DFT results

tetragonal AgAl2CrIr2Ti2 [No. 115] / r2SCAN with spin–orbit coupling / orbital moments (spins along a, Ag) 0.004 μB
hexagonal Fe3GaZr2 [No. 194] / r2SCAN with spin–orbit coupling / orbital moments (spins along a, Zr) -0.004 μB